formula; space group; case; theory; remark; result
CaAuSi3; I4mm; on the lattice of CaCuSi3; PBEsol; doubtful; "c-axis Drude plasma frequency 3.215 eV; ρ_0λ along c 36.83 10⁻¹⁶ Ω m²"
Nb2AlC; R-3m; -; PBEsol; doubtful; c-axis Drude plasma frequency 4.375 eV
AlB2-type calcium disilicide; P6/mmm; -; PBEsol; doubtful; "c-axis Drude plasma frequency 3.876 eV; ρ_0λ along c 23.28 10⁻¹⁶ Ω m²"